Ba2Si in P-62m; r²SCAN; imaginary part of the interband dielectric function at 3 eV: 11; imaginary part of the interband dielectric function at 5 eV: 4.1
bowieite (Rh2S3), hole transport; r2SCAN with spin–orbit coupling (remark: The undoped crystal's own electrons and holes change the coefficient by 10 μV/K or more up to 10¹⁹ per cm³ at 600 K and up to 10²⁰ at 900 K, and the second set's often at heavier doping and lower temperature too. Those values hang on the gap, and on giving electrons and holes the same relaxation time. r2SCAN usually makes a gap too narrow); thermopower at 900 K for a doping level of 1e+18 cm⁻³: 35 uV/K; thermopower at 900 K for a doping level of 1e+19 cm⁻³: 124 uV/K; thermopower at 900 K for a doping level of 1e+20 cm⁻³: 283 uV/K; thermopower at 900 K for a doping level of 1e+21 cm⁻³: 164 uV/K
lanthanum platinum silicide LaPt4Si12 in Im-3, #204; r²SCAN; C_abs/V of a small sphere in water (400–700 nm): 14 μm²/μm³; C_abs/V of a small sphere in water (700–1350 nm): 7.0 μm²/μm³
potassium zinc arsenide KZnAs in P63/mmc, #194; HSE06; theoretical bandgap energy: 1.24 eV
Sr3Ni2Rh7 in R-3m; r²SCAN; elastic stiffness constant C11: 193 GPa; elastic stiffness constant C12: 95.4 GPa; elastic stiffness constant C13: 88.5 GPa; elastic stiffness constant C33: 214 GPa; elastic stiffness constant C44: 44.9 GPa; elastic stiffness constant C14: 8.5 GPa
α-quartz SiO2, Si-site Hf paired with a F interstitial (Hf(Si)–F(i)); r²SCAN (remark: the host may rearrange around Hf_Si–F_i(0); Hf_Si–F_i can rearrange into a lower defect; F_i can rearrange into a lower defect); association energy (positive = bound) for (Hf(Si)–F(i))^{0} formed from Hf(Si)^{0} + F(i)^{0}: 0.86 eV
MgCr3(SO4)6 in P1, #1; r2SCAN+U; Curie point: 61 K; magnetic transition temperature (MFA): 107 K; Weiss temperature θ_W: 81 K; bandwidth of the spin-wave dispersion: 50 meV; spin-wave stiffness constant D: 63 meV Å²; exchange stiffness: 0.46 pJ/m
intermetallic Y3ZnSn2 in Pnma, #62; r²SCAN; number of 5p electrons per tin atom in filled states: 3.4; E_F-referenced center of mass of the occupied Sn 5p partial DOS: -2.33 eV